DFT results

r²SCAN run on Ga3Co2Y (space group P6/mmm) finished: unscreened plasma energy of free electrons = 1.88 eV, least unscreened plasma energy over polarisations = 1.78 eV, lowest plasmon = 14.92 eV, plasmonic quality −ε1/ε2 at 633 nm = 0.15, sunlight absorbed by an opaque piece = 46 %, daylight through a 10 nm film = 35 %
GGA-PBEsol run on Pt2PdNi4 (space group R3m), no spin finished: lattice constant a = 2.647 Å, lattice constant c = 43.50 Å, density = 13.80 g/cm³, mean distance to the nearest neighbour = 2.510 Å
r2SCAN+rVV10 run on Al2Te2S (space group P4_1) finished: volume = 29.5 Å³/atom
r2SCAN+rVV10 run on PbTiO3 (lead titanate) (space group R-3) finished: energy above hull = 47 meV/atom, cohesive energy = 5.87 eV/atom, density = 6.62 g/cm³, formation energy with spin-orbit coupling = -2.505 eV/atom; vs observed: PbTiO3 (P4mm): density 7.9 g/cm³ (single crystal), formation enthalpy -1195 kJ/mol (298 K)
r²SCAN run on VZn2N3 (space group Cmc2_1), temperature: 600 K finished: lattice thermal conductivity (a) = 12 W/(m K), lattice thermal conductivity (b) = 12 W/(m K), lattice thermal conductivity (c) = 13 W/(m K)
PBEsol+D3(BJ) run on chalcopyrite zinc tin phosphide finished: volume = 21.7 Å³/atom
r2SCAN+rVV10 run on C8H20BNaO4 (space group P2_12_12) finished: formation energy = -0.53 eV/atom
r2SCAN+rVV10 run on CdK2RbBr5 (space group I4/mcm) finished: electron density of states mass = 0.46 m_e, effective density of conduction states at 300 K = 7.8e+18 per cm³, distance to the next conduction band = 1.04 eV, hole mass = 3.8 m_e, hole density of states mass = 3.0 m_e, effective density of valence states at 300 K = 1.3e+20 per cm³
r²SCAN run on ordered Sn0.5Ge0.5S (space group Pmm2) finished: states at Fermi level with spin-orbit coupling = 0.02 per eV per atom
r2SCAN with HSE06 band edges run on HfMg2O4 (space group C2/m), antisite magnesium on the hafnium sublattice (remark: further charges may be stable) finished: emission width at 300 K (electron capture at charge -1) = 0.75 eV
GGA-PBEsol run on ZnCa4Ba (space group P4/mmm) finished: formation energy = -0.04 eV/atom
r²SCAN run on Sn3TiO8 (space group Cmmm) finished: shear modulus = 103 GPa, Young's modulus = 266 GPa
r2SCAN+rVV10 run on P-3m1 CaZn2As2(0001) on F-43m GaAs(111)A, fit 2 finished: work of separation = 0.938 J/m², shortest distance across = 2.53 Å, interface dipole = 0.130 eV
r2SCAN with HSE06 band edges run on Sc2S3 (scandium(III) sulfide) (space group C2/m), fluorine substitutional on sulfur, 4i site at (0.26, 0, 0.76), under the growth conditions most favorable for the defect finished: formation energy with Fermi level at valence band top (charge +1) = -0.91 eV, formation energy with Fermi level at valence band top (charge 0) = 0.99 eV
r²SCAN run on Rh2Bi2O7 pyrochlore finished: formation energy = -1.13 eV/atom
r²SCAN run on GeRe2O6 (space group P-31m) finished: volume = 9.8 Å³/atom